DFT results

Task: estimate the HSE06+D3(BJ) result for Lu2Br5 in P2_1/m.
Answer: volume of the conventional unit cell 377.1 Å³ and number of atoms in the cell 14

Q: What does PBE give for Cr2CO in P-6m2 (remark: doubtful)?
A: The volume of the conventional unit cell (Z = 1) is 34.00 Å³.

Task: estimate the r2SCANh result for BaSeI in C2/m.
Answer: volume of the conventional unit cell (Z = 4) 477.1 Å³

Task: estimate the MACE-MPA-0 (machine-learned potential) result for Pb3Cd2S3Te2 in R3m.
Answer: volume of the conventional unit cell (hexagonal axes, Z = 3) 827.0 Å³ and volume per atom 27.57 Å³

Task: estimate the r2SCAN result for Mg2GaPN4 in Pmn2_1.
Answer: volume of the conventional unit cell (16 atoms) 175.7 Å³ and volume per atom 10.98 Å³

Task: estimate the r2SCAN result for MnCo3Al2 in P4/mmm.
Answer: volume of the conventional unit cell 69.00 Å³, number of formula units Z 1 and volume per atom 11.50 Å³

Task: estimate the vdW-DF2 result for Y2Ta2O9 in C2/m.
Answer: volume of the conventional unit cell (26 atoms) 379.9 Å³

Task: estimate the r2SCAN+rVV10 result for LaSbOTe2 in P4/nmm.
Answer: volume of the conventional unit cell (Z = 2) 279.2 Å³

Task: estimate the HSE06 result for Li2Ca2Br3Cl3 in P1.
Answer: volume of the conventional unit cell 264.2 Å³, number of formula units Z 1 and volume per atom 26.42 Å³

Q: What does PBEsol give for LiPb in P-6m2?
A: The volume of the conventional unit cell is 45.88 Å³, the number of atoms in the cell is 2 and the volume per atom is 22.94 Å³.

Q: What does r2SCAN give for Ni2PtAg3Bi6 in R-3?
A: The volume of the conventional unit cell (hexagonal axes, Z = 3) is 837.2 Å³ and the volume per atom is 23.26 Å³.

Q: What does r2SCAN+rVV10 give for Sr3MnAs3 in Pnma?
A: The volume of the conventional unit cell is 780.1 Å³, the number of atoms in the cell is 28 and the volume per atom is 27.86 Å³.

Task: estimate the r2SCAN result for Au2IrO3 in Pm.
Answer: volume of the conventional unit cell 1123 Å³, number of atoms in the cell 78 and volume per atom 14.40 Å³

Task: estimate the LDA result for 2H-barium manganese trioxide in P6_3/mmc.
Answer: volume of the conventional unit cell (10 atoms) 125.1 Å³

Q: What does PBEsol give for CuNiCl4 in Cmmm?
A: The volume of the conventional unit cell is 224.6 Å³ and the number of formula units Z is 2.

Q: What does MACE-MPA-0 (machine-learned potential) give for HfCoC2 in P4/nmm?
A: The volume of the conventional unit cell is 80.12 Å³, the number of formula units Z is 2 and the volume per atom is 10.02 Å³.

Task: estimate the r2SCAN result for CaLaCdCu in F-43m.
Answer: volume of the conventional unit cell 420.2 Å³ and number of formula units Z 4

Q: What does r2SCAN give for IrRh2Pt in I-4m2?
A: The volume of the conventional unit cell is 113.6 Å³, the number of atoms in the cell is 8 and the volume per atom is 14.20 Å³.

Task: estimate the r2SCAN result for γ-copper monobromide.
Answer: volume of the conventional unit cell 180.4 Å³, number of formula units Z 4 and volume per atom 22.55 Å³

Q: What does rVV10 give for Te4As3PI4 in P3m1?
A: The volume of the conventional unit cell (Z = 1) is 388.3 Å³.

Task: estimate the WC result for indium metal in I4/mmm.
Answer: volume of the conventional unit cell 51.44 Å³, number of atoms in the cell 2 and volume per atom 25.72 Å³

Q: What does r2SCAN give for BaAg4Se3 in Cmcm?
A: The volume of the conventional unit cell is 775.0 Å³ and the number of formula units Z is 4.

Q: What does BEEF-vdW give for WC-type ZrSe in P-6m2?
A: The volume of the conventional unit cell is 40.72 Å³ and the number of atoms in the cell is 2.

Task: estimate the SCAN result for CrP4 in C2/c.
Answer: volume of the conventional unit cell 318.2 Å³ and number of formula units Z 4

Q: What does HSE06 give for FrRbAg2Te2 in C2/m?
A: The volume of the conventional unit cell is 447.9 Å³, the number of atoms in the cell is 12 and the volume per atom is 37.32 Å³.

Task: estimate the LDA result for graphite (carbon) in P6_3/mmc.
Answer: volume of the conventional unit cell (4 atoms) 34.47 Å³

Task: estimate the PBEsol result for ZrNbPd12Sb2 in I4/mmm.
Answer: volume of the conventional unit cell (32 atoms) 499.3 Å³

Task: estimate the r2SCAN result for rock-salt yttrium monoarsenide in Fm-3m.
Answer: volume of the conventional unit cell (Z = 4) 197.7 Å³

Q: What does r2SCAN+rVV10 give for C15H15NO3 in P21?
A: The volume of the conventional unit cell is 607.2 Å³ and the number of formula units Z is 2.

Q: What does MACE-MPA-0 (machine-learned potential) give for PbMoO2S in P4/mmm?
A: The volume of the conventional unit cell is 86.95 Å³, the number of formula units Z is 1 and the volume per atom is 17.39 Å³.

Task: estimate the r2SCAN result for Nb3Fe8Cu in R3m.
Answer: volume of the conventional unit cell (hexagonal axes) 474.1 Å³, number of atoms in the cell 36 and volume per atom 13.17 Å³

Task: estimate the PBEsol result for GeHfSn2O8 in P-4m2.
Answer: volume of the conventional unit cell 322.8 Å³ and number of formula units Z 1